## BaLiP (space group P-6m2, No. 187)
r2SCAN+rVV10 results
distance to the convex hull: 38 meV/atom
crystal binding energy relative to isolated atoms: 3.54 eV/atom
ρ_calc: 3.87 g/cc

## Bi2Pb5S8 (space group P-3m1, No. 164)
r2SCAN+rVV10 results
distance to the convex hull: 16 meV/atom
crystal binding energy relative to isolated atoms: 3.60 eV/atom
ρ_calc: 7.24 g/cc
ΔH_f (incl. SOC): -0.464 eV/atom

## AgBF5 (space group P4/n, No. 85)
r2SCAN meta-GGA results
distance to the convex hull: 0.0 meV/atom
crystal binding energy relative to isolated atoms: 4.25 eV/atom
ρ_calc: 4.01 g/cc

## C16H12O2 (space group P2_1, No. 4)
r2SCAN+rVV10 results
distance to the convex hull: 189 meV/atom
crystal binding energy relative to isolated atoms: 5.35 eV/atom
ρ_calc: 1.39 g/cc

## PuSc2Br6 (space group C2/m, No. 12)
r2SCAN+rVV10 results
distance to the convex hull: 20 meV/atom
crystal binding energy relative to isolated atoms: 4.11 eV/atom
ρ_calc: 5.35 g/cc
ΔH_f (incl. SOC): -1.757 eV/atom

## CuGd3SiS7 (space group P6_3, No. 173)
r2SCAN meta-GGA results
distance to the convex hull: 0.0 meV/atom
crystal binding energy relative to isolated atoms: 5.20 eV/atom
ρ_calc: 5.31 g/cc

## IrLaNa2H8 (space group P-3m1, No. 164)
r2SCAN meta-GGA results
distance to the convex hull: 54 meV/atom
crystal binding energy relative to isolated atoms: 3.15 eV/atom
ρ_calc: 4.89 g/cc
ΔH_f (incl. SOC): -0.493 eV/atom

## InS (indium monosulfide) (space group P6_3/mmc, No. 194)
r2SCAN+rVV10 results
distance to the convex hull: 15 meV/atom
crystal binding energy relative to isolated atoms: 3.55 eV/atom
ρ_calc: 4.64 g/cc
measured: InS (orthorhombic, Pnnm): density 5.2 g/cm³ (298 K)

## C9H13ClN2O2 (space group P-1, No. 2)
r2SCAN+rVV10 results
distance to the convex hull: 134 meV/atom
crystal binding energy relative to isolated atoms: 4.65 eV/atom
ρ_calc: 1.43 g/cc

## NaCr3Se3 (space group P63/m)
r2SCAN meta-GGA results
distance to the convex hull: 78 meV/atom
crystal binding energy relative to isolated atoms: 3.49 eV/atom
ρ_calc: 4.74 g/cc

## C4H8N2O (space group P21/c)
r2SCAN+rVV10 results
distance to the convex hull: 118 meV/atom
crystal binding energy relative to isolated atoms: 4.43 eV/atom
ρ_calc: 1.44 g/cc

## β-boracite (Mg3B7O13Cl)
r2SCAN meta-GGA results
distance to the convex hull: 8 meV/atom
crystal binding energy relative to isolated atoms: 6.33 eV/atom
ρ_calc: 2.98 g/cc
measured: Mg3B7O13Cl (boracite, Pca21): density 2.94 g/cm³

## KP (space group P212121)
r2SCAN+rVV10 results
distance to the convex hull: 0.0 meV/atom
crystal binding energy relative to isolated atoms: 2.80 eV/atom
ρ_calc: 2.14 g/cc

## Ti2Cs3Br9 (space group Cmc2_1, No. 36)
r2SCAN+U+rVV10 results
distance to the convex hull: 0.0 meV/atom
ρ_calc: 4.33 g/cc

## Ba2GeTe4 (space group Ama2, No. 40)
r2SCAN+rVV10 results
distance to the convex hull: 37 meV/atom
crystal binding energy relative to isolated atoms: 3.88 eV/atom
ρ_calc: 5.26 g/cc
ΔH_f (incl. SOC): -1.230 eV/atom

## UKCs2Se4 (space group P2/m, No. 10)
r2SCAN+rVV10 results
distance to the convex hull: 20 meV/atom
crystal binding energy relative to isolated atoms: 3.89 eV/atom
ρ_calc: 5.05 g/cc
ΔH_f (incl. SOC): -1.486 eV/atom

## SrCuS2O8 (space group P-1, No. 2)
r2SCAN+U results
distance to the convex hull: 38 meV/atom
ρ_calc: 4.03 g/cc

## U2AcK3O9 (space group P-3m1, No. 164)
r2SCAN meta-GGA results
distance to the convex hull: 36 meV/atom
crystal binding energy relative to isolated atoms: 5.89 eV/atom
ρ_calc: 6.17 g/cc
ΔH_f (incl. SOC): -3.079 eV/atom

## TeSe (space group P2_12_12_1, No. 19)
r2SCAN+rVV10 results
distance to the convex hull: 83 meV/atom
crystal binding energy relative to isolated atoms: 2.54 eV/atom
ρ_calc: 4.92 g/cc
ΔH_f (incl. SOC): 0.066 eV/atom

## K2CaUSe4 (space group P2/m)
r2SCAN+rVV10 results
distance to the convex hull: 0.0 meV/atom
crystal binding energy relative to isolated atoms: 4.40 eV/atom
ρ_calc: 4.74 g/cc

## Ce3IBr7 (space group P3m1)
r2SCAN+rVV10 results
distance to the convex hull: 104 meV/atom
crystal binding energy relative to isolated atoms: 4.24 eV/atom
ρ_calc: 4.19 g/cc
ΔH_f (incl. SOC): -1.975 eV/atom

## RbAtF2 (space group R-3m, No. 166)
r2SCAN meta-GGA results
distance to the convex hull: 64 meV/atom
ρ_calc: 4.65 g/cc
ΔH_f (incl. SOC): -2.048 eV/atom

## CrInPbF6 (space group P-31c, No. 163)
r2SCAN+U results
distance to the convex hull: 90 meV/atom
ρ_calc: 5.51 g/cc
ΔH_f (incl. SOC): -2.512 eV/atom

## C8H8Br2 (space group P2_1/c, No. 14)
r2SCAN+rVV10 results
distance to the convex hull: 111 meV/atom
crystal binding energy relative to isolated atoms: 4.68 eV/atom
ρ_calc: 2.19 g/cc

## Cd3(CO3)(SeO3)(OH)2 (space group Pnma, No. 62)
r2SCAN+rVV10 results
distance to the convex hull: 0.0 meV/atom
crystal binding energy relative to isolated atoms: 4.10 eV/atom
ρ_calc: 5.28 g/cc

## AlNiY3S7 (space group P6_3, No. 173)
r2SCAN meta-GGA results
distance to the convex hull: 4 meV/atom
crystal binding energy relative to isolated atoms: 5.29 eV/atom
ρ_calc: 3.92 g/cc

## Ca6N2Te3 (space group I4/mmm, No. 139)
r2SCAN+rVV10 results
distance to the convex hull: 58 meV/atom
crystal binding energy relative to isolated atoms: 4.29 eV/atom
ρ_calc: 3.85 g/cc
ΔH_f (incl. SOC): -1.518 eV/atom

## Y2Mn2O7 (space group Fd-3m)
r2SCAN+U results
distance to the convex hull: 0.0 meV/atom
ρ_calc: 5.45 g/cc

## PdCuF4 (space group P2_1/c, No. 14)
r2SCAN+U results
distance to the convex hull: 67 meV/atom
ρ_calc: 5.24 g/cc

## AgSr2Sb (space group Fm-3m, No. 225)
r2SCAN+rVV10 results
distance to the convex hull: 85 meV/atom
crystal binding energy relative to isolated atoms: 3.26 eV/atom
ρ_calc: 5.49 g/cc
ΔH_f (incl. SOC): -0.801 eV/atom

## Ta2DyRb3O8 (space group P-3m1, No. 164)
r2SCAN meta-GGA results
remark: 4f levels left out
distance to the convex hull: 21 meV/atom
ρ_calc: 5.75 g/cc
ΔH_f (incl. SOC): -2.895 eV/atom

## C16H12O2S2 (space group P2_1/c, No. 14)
r2SCAN+rVV10 results
distance to the convex hull: 199 meV/atom
crystal binding energy relative to isolated atoms: 5.18 eV/atom
ρ_calc: 1.55 g/cc